Computed values

| Formula | Space group | Method | Result |
|---|---|---|---|
| BiMnSe2I | C2/m | MACE-MPA-0 (machine-learned potential) | unit cell volume (20 atoms) 569.6 Å³; volume per atom 28.48 Å³ |
| LaMgNS | P4/mmm | DFT-LDA | unit cell volume (4 atoms) 72.95 Å³; volume per atom 18.24 Å³ |
| ordered Na0.5Li1.5Se | Cmme | GGA-PBEsol | volume of the unit cell 683.4 Å³; number of atoms in the cell 24 |
| GaIn2Ni2 | P-3m1 | r²SCAN | conventional cell volume (5 atoms) 80.80 Å³; volume per atom 16.16 Å³ |
| TiZrO2 | P31m | r²SCAN | unit cell volume 138.8 Å³; number of formula units Z 3 |
| HfZrGa | P63/mmc | r²SCAN+rVV10 | unit-cell volume (6 atoms) 115.9 Å³ |
| Ti3Fe5RuSi2Ge | Cm | GGA-PBEsol | unit cell volume (Z = 2) 280.1 Å³; volume per atom 11.67 Å³ |
| Os2Eu3O10 | C2/m | r²SCAN | unit cell volume (30 atoms) 374.7 Å³; volume per atom 12.49 Å³ |
| Nd2GeBr2 | P-3m1 | r²SCAN+rVV10 | unit cell volume 156.8 Å³; number of formula units Z 1; volume per atom 31.35 Å³ |
| InAuSb | P4/nmm | OFR2 | unit-cell volume (6 atoms) 147.2 Å³ |
| Au2Ag6Te3Se | R3 | PET-OMat-S (machine-learned potential) | volume of the conventional unit cell (hexagonal axes) 911.9 Å³; number of formula units Z 3 |
| CdHgS2 | Cm | r²SCAN | unit-cell volume 412.9 Å³; number of formula units Z 4; volume per atom 25.80 Å³ |
| Ba6Zn6Ge3SnSi2 | P-62m | r²SCAN | unit cell volume 504.9 Å³; number of atoms in the cell 18; volume per atom 28.05 Å³ |
| Hf4Ta3MoGe4 | Pm | r²SCAN | volume of the conventional unit cell 213.3 Å³; number of atoms in the cell 12 |
| Nb4MnN5 | Cm | r²SCAN | cell volume V 212.2 Å³; number of formula units Z 2 |
| Na6AuCuO4 | Cmmm | GGA-PBE | unit-cell volume 863.7 Å³; number of formula units Z 4; volume per atom 17.99 Å³ |
| AlCd2AgS4 | Ama2 | GGA-PBEsol | unit-cell volume 729.3 Å³; number of atoms in the cell 32 |
| Cu3LaO6 | P4/mmm | r²SCAN | cell volume (10 atoms) 112.5 Å³ |
| Tl2MgC2O6 | R-3m | HSE | unit cell volume (hexagonal axes) 518.8 Å³; number of formula units Z 3 |
| TlNaSe2 | P-6m2 | GGA-PBEsol | cell volume V 111.6 Å³; number of atoms in the cell 4 |
| Rb4C13N2 | P2/m | r²SCAN+rVV10 | unit cell volume (19 atoms) 298.3 Å³ |
| Ni3CoFe | Cm | r²SCAN+rVV10 | conventional cell volume (Z = 2) 107.2 Å³ |
| BaSiS3 | C2/m | r²SCAN | unit cell volume (Z = 4) 508.7 Å³ |
| Cr2Nb2CN | P4mm | r²SCAN | cell volume V 67.86 Å³; number of atoms in the cell 6; volume per atom 11.31 Å³ |
| Hg2Au5Pd2 | C2/m | r²SCAN | volume of the conventional unit cell 318.9 Å³; number of atoms in the cell 18 |
| Al3LaSrO7 | Cmm2 | r²SCAN+rVV10 | conventional cell volume (Z = 4) 645.6 Å³; volume per atom 13.45 Å³ |
| scandium chromate | Pbcn | r²SCAN | volume of the conventional unit cell 920.0 Å³; number of formula units Z 4 |
| Sn2Hf | I4/mmm | PET-OMAD-S (machine-learned potential) | conventional cell volume 132.0 Å³; number of atoms in the cell 6; volume per atom 22.01 Å³ |
| ZnMg5S5Se | P2 | GGA-PBEsol | volume of the unit cell (12 atoms) 270.1 Å³ |
| CsCl-type CaPd | - | optB86b-vdW | volume of the unit cell (2 atoms) 42.52 Å³ |
| Nb3CN2 | C2/m | GGA-PBE | unit-cell volume 266.3 Å³; number of atoms in the cell 24; volume per atom 11.10 Å³ |
| ZrGeSSe3 | P1 | rev-vdW-DF2 | unit cell volume (Z = 2) 294.7 Å³; volume per atom 24.56 Å³ |